CuLaTe₂ (P2₁/c) by r²SCAN+rVV10 shifted to the HSE06 gap → b-axis refractive index at 589 nm 3.48, refractive index at 589 nm normal to the bc plane 3.50, c-axis refractive index at 589 nm 4.24
Cu₂GeS₃ (copper germanium sulfide) (Cmc2₁) by r²SCAN shifted to the HSE06 gap → RI at 589 nm (along a) 3.47, b-axis refractive index at 589 nm 3.46, c-axis refractive index at 589 nm 3.67